Calculated properties

vacancy-ordered double perovskite Cs2PbCl6 | r2SCAN+U | crystallographic density D_x: 3.86 g/cc | formation energy with respect to competing phases: -69 meV per atom
Ti3CN2 (No. 15), (0 1 0) surface, thickness t = 4.5 Å | DFT (PBEsol) | DOS within ~0.2 eV of E_F: 0.424 states/eV per atom
MgBe2Cl6 (No. 5), gap: HSE06, wavelength: 589, thickness: 500 | an independent-particle absorption spectrum (r2SCAN+rVV10, shifted to HSE06's gap) | calculated optical absorption edge minus bandgap: 0.14 eV | polarization anisotropy of the absorption onset: 0.15 eV | abs. coeff. (589 nm): 0.00 per μm | photovoltaic efficiency limit for an absorber thickness of 500 nm: 0.0 % | RI at 589 nm: 1.70 | birefringence (λ = 589 nm): 0.008
ZrTi3Si4 (No. 11), +2.25% strain applied along the [010] axis | DFT (r2SCAN) | E_strain: 4.874 meV per atom | stress along the uniaxial loading direction (positive for tension): 4.682 GPa
TlAu3Te2 (P-3m1) | r2SCAN+rVV10 | crystallographic density D_x: 9.63 g/cc | formation energy with respect to competing phases: 92 meV per atom | energy of cohesion: 3.18 eV/atom
rock-salt SrS (Fm-3m) | HSE06@PBE | calculated band gap: 3.49 eV; vs measured: band gap 4.1 eV (298 K)
Pb3IBrF4 (No. 107) | DFT (r2SCAN) | high-frequency dielectric constant ε_∞: 4.71
60 nm of Si with 2.6×10²⁰ cm⁻³ P on 1×10¹⁷ cm⁻³ B, after 0.08 s at 1150 °C | r2SCAN solubility by mass action in a pair-diffusion simulation | surface concentration of electrically active dopant: 21.6 10¹⁹ cm⁻³